Computed values

Sn4Cd2S3Te3 (space group P3m1) by r2SCAN -> cell volume 322.2 Å³, number of formula units Z 1
NbWVSi6 (space group Fmm2) by rev-vdW-DF2 -> cell volume (36 atoms) 499.0 Å³
CrOsTcO6 (space group R3) by r2SCAN+U -> cell volume (hexagonal axes) 304.3 Å³, number of formula units Z 3
Co3Pt5 (space group P4/mmm) by r2SCAN -> cell volume (Z = 1) 110.8 Å³
CdBi2HfO6 (space group R3) by r2SCAN -> cell volume (hexagonal axes, Z = 3) 441.7 Å³
LiTiP2S6 (space group P312) by r2SCAN+rVV10 -> cell volume (Z = 1) 200.3 Å³
η2-AlCu (space group C2/m) by PET-OMat-S (machine-learned potential) -> cell volume 279.4 Å³, number of atoms in the cell 20
Co2Ni2SiGe (space group Pm) by r2SCAN (remark: doubtful) -> cell volume (12 atoms) 132.9 Å³
CoAgSnGe2 (space group P1) by r2SCAN -> cell volume 1615 Å³, number of atoms in the cell 80, volume per atom 20.19 Å³
FeNiSn (space group F-43m) by r2SCAN -> cell volume (Z = 4) 198.0 Å³
BeCuSn2As4 (space group I-42m) by HSE06 -> cell volume 368.3 Å³, number of formula units Z 2, volume per atom 23.02 Å³
NaLi3C4 (space group Pmm2) by PBE -> cell volume 107.9 Å³, number of formula units Z 1
CaCu4Si2 (space group Cmmm) by r2SCAN -> cell volume 206.9 Å³, number of formula units Z 2
chalcopyrite CuFeS2 by revPBE+D3 (remark: D3 may have made this false) -> cell volume 269.3 Å³, number of atoms in the cell 16
CsHgSb (space group P4/nmm) by optB86b-vdW -> cell volume 221.7 Å³, number of formula units Z 2
C5H4Cl2OS2 (space group C2/c) by HSE06+D3(BJ) -> cell volume (Z = 4) 800.7 Å³, volume per atom 14.30 Å³
Ba2CdAsP (space group Cmc2_1) by HSEsol -> cell volume (20 atoms) 611.6 Å³
Hf4S7Se (space group Pm) by PBE+D3(BJ) -> cell volume 266.3 Å³, number of formula units Z 1
tetragonal SnF2 by rev-vdW-DF2 -> cell volume (12 atoms) 217.1 Å³
Ni2Cu3Al3 (space group C2/m) by LDA -> cell volume (16 atoms) 188.3 Å³
Ba2Hf2Ge3O12 (space group P2_12_12_1) by r2SCAN -> cell volume 1117 Å³, number of atoms in the cell 76, volume per atom 14.70 Å³
Ti6Mn2BC4 (space group R-3m) by PBE -> cell volume (hexagonal axes, Z = 3) 473.1 Å³
Ag (space group Im-3m) by r2SCAN (remark: doubtful) -> cell volume 34.98 Å³, number of atoms in the cell 2
LuCuO3 (space group Pbcm) by MACE-MPA-0 (machine-learned potential) -> cell volume (20 atoms) 237.5 Å³
wurtzite BeTe (space group P6_3mc) by r2SCAN -> cell volume 90.79 Å³, number of atoms in the cell 4, volume per atom 22.70 Å³
antifluorite K2O (space group Fm-3m) by PBE -> cell volume 271.9 Å³, number of atoms in the cell 12
NaLi3H4 (space group Pmmm) by LDA -> cell volume 72.19 Å³, number of formula units Z 1, volume per atom 9.024 Å³
HgZnSe2 (space group P3m1) by MACE-MPA-0+D3(BJ) (machine-learned potential) -> cell volume 312.1 Å³, number of formula units Z 3, volume per atom 26.01 Å³
TiRhAl2 (space group P4/mmm) by PBEsol -> cell volume 58.21 Å³, number of atoms in the cell 4
LiLaO2 (space group P3m1) by r2SCAN -> cell volume 62.56 Å³, number of formula units Z 1
CoNi3Si8 (space group C2/m) by LDA -> cell volume (Z = 2) 302.2 Å³
TbCo2B2 (space group I4/mmm) by r2SCAN (remark: not the ground state) -> cell volume (Z = 2) 117.6 Å³